Computed values

Within r2SCAN with HSE06 band edges, interstitial In in In2AlN3 [Cmc21] (in equilibrium with the phases into which the crystal would decompose) (remark: further charges may be stable) is found to have a defect formation energy at mid-gap of 3.90 eV.